r2SCAN+U gives CaFeF5 [P21/c] an elastic stiffness C46 of 11.0 GPa.
r2SCAN+rVV10 gives C24H22ClNO3 [P1] a n(C 2p) per atom summed over filled states of 2.8, a mean energy of the filled carbon 2p states measured from the valence band edge of -4.90 eV, a n(H 1s) per atom summed over filled states of 0.7, a mean energy of the filled hydrogen 1s states measured from the valence band edge of -5.57 eV, a n(O 2p) per atom summed over filled states of 4.4 and a mean energy of the filled oxygen 2p states measured from the valence band edge of -3.84 eV.
r2SCAN shifted to the HSE06 gap gives lanthanum hafnium oxide [P2_1] a direct absorption edge (α = 1 μm⁻¹) of 5.96 eV, a calculated onset energy in excess of the band gap E_g of 0.08 eV, a direct absorption edge (α = 10 μm⁻¹) of 6.27 eV, a direct-transition absorption coefficient α(589 nm) of 0.00 per μm and an ideal PCE at 0.5 μm absorber thickness (direct transitions only) of 0.0 %.
r2SCAN gives tetragonal Mn3Ge an interband contribution to ε_2 at 0.5 eV of 28, an interband contribution to ε_2 at 0.75 eV of 24, an interband contribution to ε_2 at 1 eV of 22, an interband contribution to ε_2 at 1.25 eV of 19, an interband contribution to ε_2 at 1.5 eV of 26 and an interband contribution to ε_2 at 2 eV of 21.